DFT results

tetragonal PTO [P4mm, tetragonal]
functional: B3LYP
remark: it relaxed far from the starting structure
unit cell volume (5 atoms): 72.20 Å³

rhombohedral B$_5$N$_2$P$_2$Sb [R3m, rhombohedral]
functional: DFT-PBEsol
unit cell volume (hexagonal axes, 30 atoms): 310.9 Å³

tetragonal Cs$_2$MgBr$_2$Cl$_2$ [I4/mmm, tetragonal]
functional: r2SCAN+rVV10
unit cell volume (Z = 2): 475.7 Å³
volume per atom: 33.98 Å³

trigonal TaCrRu$_2$N$_4$ [P3m1, trigonal]
functional: DFT-PBEsol
unit cell volume (Z = 1): 78.23 Å³

orthorhombic trimanganese tetraoxide [Cmcm, orthorhombic]
functional: DFT (r2SCAN)
unit cell volume: 276.1 Å³
number of formula units Z: 4

tetragonal ZrHfO$_4$ [P4/mmm, tetragonal]
functional: DFT (r2SCAN)
unit cell volume: 65.31 Å³
number of formula units Z: 1

rhombohedral GdRhF$_6$ [R-3, rhombohedral]
functional: r2SCAN+rVV10
unit cell volume (hexagonal axes): 337.2 Å³
number of formula units Z: 3
volume per atom: 14.05 Å³

hexagonal Rh$_6$AgGe$_3$Sb [P-6m2, hexagonal]
functional: DFT (r2SCAN)
unit cell volume (Z = 1): 172.4 Å³